First-principles data

SrB$_2$O$_4$ (space group Pbcn), compare: structure | RPBE | electronic band gap from the Hammer–Hansen–Nørskov (RPBE) functional 5.04 eV
Mn$_2$NH (space group P4/mmm), compare: elements | RPBE | electronic band gap from the Hammer–Hansen–Nørskov (RPBE) functional 0.00 eV